First-principles data

| crystal | space group | theory | result |
|---|---|---|---|
| O₄SiTi | Cmcm, orthorhombic | PBE+U | unit cell volume 271.5 Å³; number of formula units Z 4 |
| TiAgNiAl intermetallic | F4̄3m, cubic | GGA-PBEsol | conventional cell volume 228.1 Å³; number of formula units Z 4; volume per atom 14.26 Å³ |
| AlIn₂NSb₂ | P3m1, trigonal | r2SCAN+rVV10 | conventional cell volume 154.3 Å³; number of atoms in the cell 6 |
| silver indium oxide Ag₂InO₄ | I4₁/a, tetragonal | MACE-MPA-0 (machine-learned potential) | unit cell volume 347.8 Å³; number of formula units Z 4 |
| C₂La₂S | C2/m, monoclinic | GGA-PBEsol | unit cell volume 197.2 Å³; number of formula units Z 2 |
| magnesium titanium oxide MgTiO₃ | P4mm, tetragonal | MACE-MPA-0+D3(BJ) (machine-learned potential) | volume of the conventional unit cell 63.12 Å³; number of formula units Z 1 |
| iron cadmium selenide FeCd₃Se₄ | P4̄2m, tetragonal | MACE-MPA-0 (machine-learned potential) | unit-cell volume 225.8 Å³; number of atoms in the cell 8 |
| ordered Mg₁.₅Zn₀.₅Si | Pn3̄m, cubic | HSE | unit-cell volume (12 atoms) 242.8 Å³ |
| indium aluminum sulfide InAlS₃ | R3c, rhombohedral | GGA-PBEsol | cell volume V (hexagonal axes) 577.5 Å³; number of formula units Z 6 |
| IrPt3B8 | Fmm2 | GGA-PBEsol | volume of the conventional unit cell (48 atoms) 467.4 Å³ |
| Ga₇P₄Sb₃ | R3m, rhombohedral | r²SCAN | cell volume (hexagonal axes, 42 atoms) 998.6 Å³ |
| Pb2SnTiO6 | P4/mmm | MACE-MPA-0 (machine-learned potential) | cell volume V (10 atoms) 132.4 Å³; volume per atom 13.24 Å³ |